Computed values

Within r2SCAN+U, Cs2ScPu3O12 (space group C2/m) is found to have a largest spin moment within a sphere of 2.55 μB. CaMnTe₂ (space group P3̄m1) was studied in r2SCAN+rVV10, where its largest spin moment within a sphere equals 4.49 μB. RbLuCuS₃ (space group Cmcm) was studied in r2SCAN, where its largest spin moment within a sphere equals 0.30 μB. Within r2SCAN, Ti4MoMn5 (space group P4/mmm) is found to have a largest spin moment within a sphere of 2.24 μB. Within r2SCAN+U, Hg₃Ni₃PdO₈ (space group C2/m) is found to have a largest spin moment within a sphere of 1.68 μB. Cd₂MnI₆ (space group P3̄1m) was studied in r2SCAN+U+rVV10, where its largest spin moment within a sphere equals 4.63 μB. Within r2SCAN, Hf₂VS₄ (space group C2/m) is found to have a largest spin moment within a sphere of 2.06 μB. Within r2SCAN, MnPd4Ag (space group C2/m) is found to have a largest spin moment within a sphere of 4.25 μB. Within r2SCAN, Y₇Pt₂Bi₂ (space group Imm2) is found to have a largest spin moment within a sphere of 0.34 μB. Within r2SCAN, CaMnTa₂N₄ (space group Cmcm) is found to have a largest spin moment within a sphere of 2.52 μB. Within r2SCAN, Ti₂Mn₄Ge₃C₃ (space group C2/c) is found to have a largest spin moment within a sphere of 2.72 μB and a best other order less best altermagnet of -58 meV per magnetic atom. Tl₃BiNp₂O₉ (space group P3̄m1) was studied in r2SCAN+U, where its largest spin moment within a sphere equals 1.11 μB.